Simulation summary

r2SCAN meta-GGA run on BaSeF6 (P1) finished: cell volume (8 atoms) = 120.1 Å³, volume per atom = 15.01 Å³
GGA-PBE run on Hg6SeS2Te3 (P31m) finished: cell volume = 390.2 Å³, number of formula units Z = 1, volume per atom = 32.52 Å³
r2SCAN meta-GGA run on V3Mo3RhGa (R3, #146) finished: cell volume (hexagonal axes) = 343.7 Å³, number of formula units Z = 3
r2SCAN+U+rVV10 run on Mn2Ge3O8 (P63mc, #186) finished: cell volume (Z = 2) = 282.1 Å³, volume per atom = 10.85 Å³